| Compound | Space group | Method | Result |
|---|---|---|---|
| ZnAu₂SiH₈ | P3m1 | r2SCAN+D3(BJ) | cell volume 161.8 Å³; number of formula units Z 1 |
| rock salt CdSe | - | SevenNet-l3i5 (machine-learned potential) | cell volume (Z = 4) 190.0 Å³ |
| Al₅Co₄Mo | P4/mmm | HSE06 | cell volume (10 atoms) 118.5 Å³ |
| Sr₃BaSe₃Te | Pmmm | PBEsol | cell volume 261.7 Å³; number of formula units Z 1 |
| Ga₂CGe | P6₃/mmc | PET-OMat-S (machine-learned potential) | cell volume 118.4 Å³; number of formula units Z 2 |
| Nb3Rh | Pm-3n | SG4 | cell volume 133.1 Å³; number of formula units Z 2 |
| La3AsS | P21/m | HSE06 | cell volume (10 atoms) 295.5 Å³ |
| Th₃CrLu₂O₁₂ | Cmme | r2SCAN | cell volume (72 atoms) 988.6 Å³ |
| Zn₄SbAsI₂ | I4̄2m | r2SCAN+rVV10 | cell volume 455.0 Å³; number of formula units Z 2 |
| Al₃CuRuFe | I4/mmm | PET-OMat-S (machine-learned potential) | cell volume 309.8 Å³; number of formula units Z 4 |
| Bi₂ZnK₂Cs₂ | R3̄m | LDA | cell volume (hexagonal axes, Z = 3) 927.4 Å³; volume per atom 44.16 Å³ |
| BiCs₅H₂ | Cmmm | r2SCAN+rVV10 | cell volume 663.2 Å³; number of formula units Z 2 |